DFT results

Crystal	Space group	Method	Result
CrAg2CaF8	P2/m, #10	r2SCAN+U	mean Bader atomic volume of silver 17.3 Å^3; mean Bader atomic volume of calcium 12.3 Å^3; mean Bader atomic volume of chromium 7.5 Å^3; mean Bader atomic volume of fluorine 14.4 Å^3
MgIn2Se4	R-3m	r2SCAN+rVV10	m_e* 0.15 mₑ